Calculated properties

Y5Co19P12 (P-62m) / r²SCAN / unit-cell volume (36 atoms) 449.6 Å³